Calculated properties

Compound & Space group & System & Method & Result \\
\hline
Hg$_2$GeSe$_4$ & I$\bar{4}$ & valence-band holes & HSE06 + spin-orbit coupling & maximum power factor per unit relaxation time (PF/τ) for Seebeck magnitudes ≥ 100 μV/K at 300 K 6.9 ×10¹⁰ W/(m K² s) \\
CsAgCl2 & P4/nmm & holes & HSE06 + spin-orbit coupling & peak τ-scaled power factor σS²/τ at 300 K 16 ×10¹⁰ W/(m K² s); peak τ-scaled power factor σS²/τ at 600 K 31 ×10¹⁰ W/(m K² s); peak τ-scaled power factor σS²/τ at 900 K 44 ×10¹⁰ W/(m K² s) \\